Q: What does LAK give for BaPbPBr (No. 25)?
A: The unit cell volume (4 atoms) is 183.4 Å³.

Q: What does PET-OMAD-S (machine-learned potential) give for MgLu (No. 221)?
A: The unit cell volume is 49.17 Å³ and the number of atoms in the cell is 2.

Task: estimate the PBEsol result for ordered Mo$_{0.5}$W$_{0.5}$O$_{3}$ (No. 85).
Answer: unit cell volume 215.7 Å³ and number of atoms in the cell 16

Q: What does optB86b-vdW give for SnP$_{2}$S$_{6}$ (No. 146)?
A: The unit cell volume (hexagonal axes) is 609.1 Å³, the number of atoms in the cell is 27 and the volume per atom is 22.56 Å³.

Task: estimate the MACE-MPA-0 (machine-learned potential) result for LaPt$_{2}$Sn$_{2}$ (No. 139).
Answer: unit cell volume (10 atoms) 234.5 Å³

Q: What does r2SCAN give for La$_{4}$ScAg (No. 123)?
A: The unit cell volume (6 atoms) is 195.9 Å³.

Task: estimate the r2SCAN result for ZrGeTe$_{3}$ (No. 148).
Answer: unit cell volume (hexagonal axes) 937.2 Å³ and number of atoms in the cell 30

Q: What does r2SCAN+rVV10 give for cobalt diphosphide (No. 14)?
A: The unit cell volume (12 atoms) is 154.1 Å³.

Task: estimate the r2SCAN result for MnFePt$_{4}$Ga$_{2}$ (No. 123).
Answer: unit cell volume 115.5 Å³, number of atoms in the cell 8 and volume per atom 14.44 Å³

Q: What does r2SCAN+rVV10 give for La4BiTe3 (I4/mmm)?
A: The unit cell volume (16 atoms) is 550.2 Å³.

Task: estimate the r2SCAN+rVV10 result for Cu5S4 (R3m).
Answer: unit cell volume (hexagonal axes) 434.4 Å³, number of atoms in the cell 27 and volume per atom 16.09 Å³

Task: estimate the PET-OMat-S (machine-learned potential) result for TaSiC$_{2}$ (No. 156).
Answer: unit cell volume (12 atoms) 148.5 Å³